DFT results

When GaRhTi₆ (Amm2, #38) is calculated with r2SCAN meta-GGA, the cell volume V is 260.2 Å³ and the number of atoms in the cell is 16.
We ran EAM (force field) on B2 NiAl and found that its cell volume V is 22.71 Å³, its number of atoms in the cell is 2 and its volume per atom is 11.36 Å³.
We ran DFT (PBE) on PdK₂Se₁₀ (Pbam, #55) and found that its cell volume V is 1654 Å³ and its number of atoms in the cell is 52.
We ran r2SCAN meta-GGA on CuNiLa₂Ge₂ (P6̄m2, #187) and found that its cell volume V is 130.3 Å³ and its number of formula units Z is 1.
When Ga₂Ti₂Hf (P4/mbm, #127) is calculated with r2SCAN+SOC, the cell volume V is 170.7 Å³ and the number of formula units Z is 2.
We ran r2SCAN meta-GGA on Ni₂ZnBa₃O₆ (C2, #5) and found that its cell volume V is 397.7 Å³ and its number of formula units Z is 2.
We ran PET-OMAD-S (machine-learned potential) on WSrBa₂O₆ (C2/m, #12) and found that its cell volume V (Z = 2) is 312.2 Å³.
When Al₃PdSc₂ (P6₃/mmc, #194) is calculated with r2SCAN meta-GGA, the cell volume V is 209.4 Å³ and the number of formula units Z is 2.